Crystal & Symmetry & Theory & Unit cell volume [Å³] & Number of atoms in the cell \\
\hline
Cs2InCl5 & P4/mmm & r2SCAN+rVV10 & 275.4 & 8 \\